* TaSTe (space group #216): PET-OMat-S (machine-learned potential) unit cell volume 1193 Å³, number of formula units Z 16
* Co4GeAs3 (space group #6): DFT-r2SCAN conventional cell volume 104.0 Å³, number of atoms in the cell 8, volume per atom 13.00 Å³